formula & symmetry & functional & heat of formation [eV/atom] \\
\hline
magnesium metaborate (MgB$_2$O$_4$) & I4/m & RPA@r²SCAN & -2.61 \\
RbInSnBr$_6$ & P312 & MACE-MPA-0 (machine-learned potential) & -1.21 \\
BaZnIn2Ge & Imm2 & HSE06 & -0.37 \\
LiAgPb$_2$F$_6$ & R$\bar{3}$ & r2SCAN & -2.37 \\
NiRhAl$_4$ & Cmmm & RPA@r²SCAN & -0.58 \\
Ca$_2$Pt$_3$ & Cmce & r2SCAN & -1.00 \\
YSc$_2$Te$_3$ & P$\bar{3}$m1 & PBEsol & -1.22 \\
Ga$_6$P$_3$AsSb$_2$ & P3m1 & PBEsol & -0.23 \\
Rb$_2$PaTiTe$_6$ & Fm$\bar{3}$m & r²SCAN+rVV10 & -0.93 \\
PbHgO & P4/nmm & r²SCAN+rVV10 & -0.82 \\
MoAgNi$_2$ & I4/mmm & TM & 0.28 \\
YAg$_3$Sc$_2$Se$_6$ & C2/m & r2SCAN & -1.29 \\